1. BiSbTe3 (space group R3m), -1.5% uniaxial strain along [11-20]: optB86b-vdW (remark: doubtful: the gap is so narrow that the bands may be crossed or inverted) computed band gap 0.1 eV
2. monoclinic Hf2TeO6 (space group No. 4): r²SCAN magnetic moment 0.0 Bohr magnetons per atom
3. hexagonal intermetallic LiRh (space group No. 187): r²SCAN ΔH_f -0.2 eV per atom
4. tetragonal scandium yttrium aluminum nitride ScYAl2N4 (space group No. 99): MACE-MPA-0+D3(BJ) (machine-learned potential) lowest Γ-point phonon frequency excluding acoustic modes (imaginary reported as negative) -220.5 1/cm
5. tetragonal calcium iron boride CaFeB (space group No. 129): PBEsol+DMFT at 600 K with a fixed double counting, paramagnetic paramagnetic DMFT band gap 0.0 eV, DMFT quasiparticle mass enhancement m*/m_b 1.6, DMFT Sommerfeld coefficient C_el/T per formula unit 19.6 mJ/(mol K²), largest instantaneous local magnetic moment along one axis from DMFT 1.75 μ_B, maximum single-axis long-lived local moment of the paramagnetic phase from DMFT 0.5 μ_B
6. monoclinic FePS (space group No. 14): r²SCAN volume 13 Å3/atom
7. monoclinic Lu2NbO5(OH) (space group No. 7): HSE06 computed min. direct gap 5.06 eV
8. trigonal GaBPSb (space group No. 156), +1.5% biaxial strain in the (0001) plane: PBEsol Debye temperature from elastic constants 435.1 K